Calculated properties

DFT-HSE06 predicts that orthorhombic CuSrO2 (remark: other calculations of this phase find no net moment) has a total magnetic moment of 1.0 μB per formula unit.